DFT results

Sc4NiPd3 in P4/mmm was studied in r2SCAN, where its field gradient Vzz (Ni) equals 0.66 ×10²¹ V/m², its field gradient's asymmetry (Ni) equals 0.00, its quadrupole coupling size (Ni) equals 2.60 MHz and its highest NQR line (Ni) equals 1.30 MHz.
Ba2Mg15In2 in R-3m was studied in r2SCAN, where its field gradient Vzz (Ba) equals 0.07 ×10²¹ V/m², its field gradient's asymmetry (Ba) equals 0.00, its quadrupole coupling size (Ba) equals 0.388 MHz, its highest NQR line (Ba) equals 0.194 MHz, its field gradient Vzz (In) equals -2.47 ×10²¹ V/m² and its field gradient's asymmetry (In) equals 0.00.
CsTlSiSe3 in P-1 was studied in r2SCAN+rVV10, where its field gradient Vzz (Si) equals 2.29 ×10²¹ V/m² and its field gradient's asymmetry (Si) equals 0.97.
Within r2SCAN+U, Ba2AcPuO6 in P2_1/c is found to have a field gradient Vzz (Ba) of -8.93 ×10²¹ V/m², a field gradient's asymmetry (Ba) of 0.17, a quadrupole coupling size (Ba) of 51.0 MHz, a highest NQR line (Ba) of 25.6 MHz, a field gradient Vzz (Ac) of 9.72 ×10²¹ V/m² and a field gradient's asymmetry (Ac) of 0.27.
Within r2SCAN, Zr2Ru5SiB2 in P4/mbm is found to have a field gradient Vzz (B) of 0.04 ×10²¹ V/m².
Within r2SCAN, EuV2O6(IO3) in Pbcm is found to have a field gradient Vzz (I) of -52.7 ×10²¹ V/m², a field gradient's asymmetry (I) of 0.07, a quadrupole coupling size (I) of 877 MHz and a highest NQR line (I) of 263 MHz.
MgZrAg2 in P4/mmm was studied in r2SCAN, where its field gradient Vzz (Mg) equals 0.13 ×10²¹ V/m², its field gradient's asymmetry (Mg) equals 0.00, its quadrupole coupling size (Mg) equals 0.611 MHz, its highest NQR line (Mg) equals 0.183 MHz, its field gradient Vzz (Zr) equals 1.87 ×10²¹ V/m² and its field gradient's asymmetry (Zr) equals 0.03.
K2Zn3RhF12 in C2/m was studied in r2SCAN, where its field gradient Vzz (K) equals 1.23 ×10²¹ V/m², its field gradient's asymmetry (K) equals 0.79, its quadrupole coupling size (K) equals 1.80 MHz, its highest NQR line (K) equals 0.989 MHz, its field gradient Vzz (Rh) equals -24.2 ×10²¹ V/m² and its field gradient's asymmetry (Rh) equals 0.13.
Within r2SCAN, LaSc3(BO3)4 in C2/c is found to have a field gradient Vzz (La) of -6.59 ×10²¹ V/m², a field gradient's asymmetry (La) of 0.51, a quadrupole coupling size (La) of 32.8 MHz and a highest NQR line (La) of 6.84 MHz.
Within r2SCAN+U, titanium(IV) sulfite in P2_1/c is found to have a field gradient Vzz (Ti) of 1.72 ×10²¹ V/m², a field gradient's asymmetry (Ti) of 0.81, a quadrupole coupling size (Ti) of 10.2 MHz, a highest NQR line (Ti) of 2.04 MHz, a field gradient Vzz (S) of -21.7 ×10²¹ V/m² and a field gradient's asymmetry (S) of 0.05.
Within r2SCAN, K3PaTa2O9 in P-3m1 is found to have a field gradient Vzz (Pa) of -11.2 ×10²¹ V/m², a field gradient's asymmetry (Pa) of 0.00, a field gradient Vzz (Ta) of 1.69 ×10²¹ V/m², a field gradient's asymmetry (Ta) of 0.00, a quadrupole coupling size (Ta) of 130 MHz and a highest NQR line (Ta) of 27.8 MHz.
K2UTiN4 in P2/m was studied in r2SCAN, where its field gradient Vzz (Ti) equals -7.58 ×10²¹ V/m², its field gradient's asymmetry (Ti) equals 0.55, its quadrupole coupling size (Ti) equals 45.3 MHz and its highest NQR line (Ti) equals 9.39 MHz.
Na3YF7 in Cm was studied in r2SCAN, where its field gradient Vzz (Y) equals -3.72 ×10²¹ V/m² and its field gradient's asymmetry (Y) equals 0.75.
Within r2SCAN, CaNi2Si in R-3m is found to have a field gradient Vzz (Ca) of -4.22 ×10²¹ V/m², a field gradient's asymmetry (Ca) of 0.00, a quadrupole coupling size (Ca) of 4.16 MHz, a highest NQR line (Ca) of 0.892 MHz, a field gradient Vzz (Ni) of 4.64 ×10²¹ V/m² and a field gradient's asymmetry (Ni) of 0.00.
GdOAt in P4/nmm was studied in r2SCAN+rVV10, where its field gradient Vzz (Gd) equals 16.3 ×10²¹ V/m², its field gradient's asymmetry (Gd) equals 0.00, its quadrupole coupling size (Gd) equals 502 MHz, its highest NQR line (Gd) equals 251 MHz, its field gradient Vzz (O) equals 0.33 ×10²¹ V/m² and its field gradient's asymmetry (O) equals 0.00.
Within r2SCAN+rVV10, C16H17NO4SZn in P2_1 is found to have a field gradient Vzz (N) of -4.77 ×10²¹ V/m², a field gradient's asymmetry (N) of 0.68, a quadrupole coupling size (N) of 2.36 MHz, a highest NQR line (N) of 2.16 MHz, a field gradient Vzz (Zn) of 5.39 ×10²¹ V/m² and a field gradient's asymmetry (Zn) of 0.79.
Within r2SCAN+rVV10, KRhP in P4/nmm is found to have a field gradient Vzz (P) of -3.13 ×10²¹ V/m² and a field gradient's asymmetry (P) of 0.00.
Within r2SCAN, AcAg3Sc4O12 in Im-3 is found to have a field gradient Vzz (Ac) of 0.00 ×10²¹ V/m², a field gradient Vzz (O) of 11.2 ×10²¹ V/m², a field gradient's asymmetry (O) of 0.14, a quadrupole coupling size (O) of 6.96 MHz and a highest NQR line (O) of 2.08 MHz.
Within r2SCAN, Y2AlSn2 in P4/mbm is found to have a field gradient Vzz (Sn) of -16.0 ×10²¹ V/m² and a field gradient's asymmetry (Sn) of 0.38.
Within r2SCAN, La2RhCu3 in Pmm2 is found to have a field gradient Vzz (Rh) of 6.18 ×10²¹ V/m² and a field gradient's asymmetry (Rh) of 0.21.
Na2BeSe2 in Ibam was studied in r2SCAN, where its field gradient Vzz (Na) equals -0.54 ×10²¹ V/m², its field gradient's asymmetry (Na) equals 0.56, its quadrupole coupling size (Na) equals 1.35 MHz, its highest NQR line (Na) equals 0.708 MHz, its field gradient Vzz (Be) equals -0.015 ×10²¹ V/m² and its field gradient's asymmetry (Be) equals 0.74.
Within r2SCAN+rVV10, C6H18AsO6P3S6 in P-1 is found to have a field gradient Vzz (As) of -9.87 ×10²¹ V/m², a field gradient's asymmetry (As) of 0.16, a quadrupole coupling size (As) of 74.2 MHz and a highest NQR line (As) of 37.3 MHz.
Within r2SCAN+rVV10, Sr4AsSe2Cl in I4/mmm is found to have a field gradient Vzz (As) of -3.84 ×10²¹ V/m², a field gradient's asymmetry (As) of 0.00, a quadrupole coupling size (As) of 28.9 MHz, a highest NQR line (As) of 14.5 MHz, a field gradient Vzz (Se) of 1.20 ×10²¹ V/m² and a field gradient's asymmetry (Se) of 0.00.
ZrGeTe3Se in Cmc2_1 was studied in r2SCAN+rVV10, where its field gradient Vzz (Zr) equals -3.37 ×10²¹ V/m², its field gradient's asymmetry (Zr) equals 0.14, its quadrupole coupling size (Zr) equals 14.3 MHz, its highest NQR line (Zr) equals 4.28 MHz, its field gradient Vzz (Ge) equals -12.1 ×10²¹ V/m² and its field gradient's asymmetry (Ge) equals 0.08.